Simulation summary

crystal, symmetry, method, electrons' distance to the next band at their edge [eV], "holes' least distance to the next band, among the states near their edge [eV]", hole mass in the lightest direction [mₑ], hole mass in the heaviest direction [mₑ], distance from the holes' edge to the other spin's [eV], holes' distance to the next band at their edge [eV]
BT4, Pmmn, r2SCAN, 0.09, 0.00, 3.07, 27.76, 0.00, 0.00